Calculated properties

CoNi8 [I4/mmm] / PBEsol+DMFT / γ 222.03 mJ/(mol K²)
WRh2 [Cmcm] / PBEsol+DMFT / γ 6.240 mJ/(mol K²)
MoSiN2 [P3m1] / PBEsol+DMFT / γ 1.228 mJ/(mol K²)
VW2TiSi8 [P4/mmm] / PBEsol+DMFT / γ 8.92 mJ/(mol K²)
MoPt2Al [P4/mmm] / PBEsol+DMFT / γ 8.080 mJ/(mol K²)
TaTiGe2Si2 [C2], on the lattice of ZrTiGe2Si2 / PBEsol+DMFT / γ 5.274 mJ/(mol K²)
VPdGa [P-62m] / PBEsol+DMFT / γ 27.591 mJ/(mol K²)
Hf3VC4 [Pm-3m] / PBEsol+DMFT / γ 7.912 mJ/(mol K²)
WMoO4 [Cmmm], ε_[001] = -0.75%, uniaxial / PBEsol+DMFT / γ 4.962 mJ/(mol K²)
V4SnN2O [P-6m2], keeping the Ti4SnN2O lattice / PBEsol+DMFT / γ 34.328 mJ/(mol K²)
TaVSi2AsP [P4mm] / PBEsol+DMFT / γ 4.716 mJ/(mol K²)
ZrRhNiCu [Pmmm], ε = +4.5% along [001], all other strain components zero / PBEsol+DMFT / γ 1.768 mJ/(mol K²)